DFT results

Calculations on BiS₄Sb (I4₁/a) with the learned potential PET-MAD, at its own relaxed structure and not DFT's yield a MLIP-relaxed volume of 24.47 Å^3/atom, a MLIP formation energy (MLIP-relaxed structures) of -0.114 eV atom⁻¹ and an energy relative to competing phases from a machine-learning potential at its own optimized geometries of 186 meV per atom.